Computed values

| crystal | symmetry | functional | bulk modulus [GPa] |
|---|---|---|---|
| MgZnGe | #62 | r2SCAN meta-GGA | 72 |
| Sc12Cu6Ag | #204 | r2SCAN meta-GGA | 76 |
| CuCdGaS3 | #8 | r2SCAN+rVV10 | 78 |
| ordered Pt3In0.5Al0.5 | #123 | DFT (PBEsol) | 239 |
| AgCu2SbTe4 | #121 | r2SCAN meta-GGA | 50 |
| Cu2MnSiSe4 | Pmn21 | r2SCAN meta-GGA | 67 |
| Sc4TaN5 | I4/m | r2SCAN meta-GGA | 242 |
| Fe2VTe4 | #12 | r2SCAN meta-GGA | 22 |